Calculated properties

Q: What does PBEsol+DMFT at 600 K with a fixed double counting, paramagnetic give for Heusler Co2MnSb [Fm-3m] (double counting: fixed, kelvin: 600)?
A: The paramagnet's gap by DMFT is 0.0 eV, the paramagnet's largest lasting local moment along one axis by DMFT is 3.6 μB and the largest instantaneous local moment along one axis by DMFT is 3.74 μB.